Calculated properties

At the DFT-r2SCAN level, InGaIrO₆ (space group P-31c) shows a convex hull distance ΔE_hull of 49 meV atom⁻¹, an E_coh of 4.63 eV per atom, a ρ of 7.72 g/cc and a spin-orbit-corrected formation energy per atom of -1.376 eV per atom. According to r2SCAN+rVV10, PdF₄ (space group P2/c) has a convex hull distance ΔE_hull of 60 meV atom⁻¹, an E_coh of 2.93 eV per atom and a ρ of 4.63 g/cc.